Task: estimate the PET-OMat-S (machine-learned potential) result for Ni2Mn2N in #65.
Answer: volume of the unit cell (Z = 2) 106.8 Å³ and volume per atom 10.68 Å³

Q: What does r2SCAN+U give for TiNb2O5 in P-1?
A: The volume of the conventional unit cell (Z = 8) is 769.9 Å³ and the volume per atom is 12.03 Å³.

Q: What does DFT-HSE06 give for Zn3Mg3S2Te4 in #156?
A: The conventional cell volume is 333.3 Å³ and the number of atoms in the cell is 12.

Task: estimate the SevenNet-l3i5+D3(BJ) (machine-learned potential) result for PtOF2 in #29.
Answer: unit cell volume 183.9 Å³ and number of atoms in the cell 16

Q: What does r2SCAN+D3(BJ) give for Zr2TaSe6 in #164?
A: The unit-cell volume is 218.2 Å³ and the number of atoms in the cell is 9.

Q: What does DFT-r2SCAN give for Pb3BeS4 in #121?
A: The unit-cell volume is 460.2 Å³ and the number of atoms in the cell is 16.

Task: estimate the r2SCAN+rVV10 result for SnGe2Si3C6 in P-62m.
Answer: conventional cell volume (12 atoms) 187.6 Å³

Task: estimate the SevenNet-l3i5 (machine-learned potential) result for Al3CoTi2 in #166.
Answer: unit cell volume (hexagonal axes) 265.4 Å³, number of formula units Z 3 and volume per atom 14.75 Å³

Task: estimate the DFT-r2SCAN result for Pt3CaBa2O6 in #69.
Answer: volume of the unit cell 1542 Å³ and number of formula units Z 8

Task: estimate the r2SCAN+rVV10 result for Ni3P2 in #115.
Answer: cell volume (5 atoms) 59.71 Å³ and volume per atom 11.94 Å³

Q: What does DFT-PBE give for Mo2W2Nb in #42?
A: The unit cell volume is 327.0 Å³ and the number of formula units Z is 4.

Q: What does SOGGA give for Al2Cu2SeS3 in #5?
A: The conventional cell volume is 298.1 Å³ and the number of formula units Z is 2.

Q: What does DFT-r2SCAN give for KInS in Cmcm?
A: The cell volume (Z = 4) is 345.4 Å³.

Task: estimate the DFT-PBEsol result for SnAuSb in #194.
Answer: volume of the unit cell 149.3 Å³ and number of formula units Z 2

Q: What does DFT-r2SCAN give for Ir3NiCr2 in #189?
A: The unit cell volume is 79.44 Å³, the number of atoms in the cell is 6 and the volume per atom is 13.24 Å³.

Q: What does PET-OMAD-S (machine-learned potential) give for AlGaSb2 in #115?
A: The conventional cell volume is 115.3 Å³, the number of formula units Z is 1 and the volume per atom is 28.83 Å³.

Q: What does DFT-HSE06 give for LaMg3 in #221?
A: The volume of the unit cell (Z = 1) is 113.7 Å³ and the volume per atom is 28.43 Å³.

Q: What does r2SCAN+rVV10 give for Au2Ba in #191?
A: The conventional cell volume (3 atoms) is 82.74 Å³.

Q: What does DFT-r2SCAN give for MnBaSbSe4 in #125?
A: The unit cell volume is 440.2 Å³, the number of atoms in the cell is 14 and the volume per atom is 31.44 Å³.

Q: What does DFT-PBEsol give for pyrite-type SnO2 in #205?
A: The unit-cell volume is 133.6 Å³ and the number of atoms in the cell is 12.

Task: estimate the DFT-PBEsol result for Al4BSb5 in #119.
Answer: unit cell volume 538.1 Å³, number of atoms in the cell 20 and volume per atom 26.90 Å³

Q: What does DFT-r2SCAN give for Cr9PdRb2S16 in #2?
A: The unit-cell volume is 530.9 Å³ and the number of formula units Z is 1.

Q: What does DFT-r2SCAN give for Co6Y12La in #204?
A: The cell volume V is 973.9 Å³ and the number of atoms in the cell is 38.

Q: What does DFT-r2SCAN give for Pt4Sr2Ge3Sb in #115?
A: The conventional cell volume is 206.4 Å³, the number of atoms in the cell is 10 and the volume per atom is 20.64 Å³.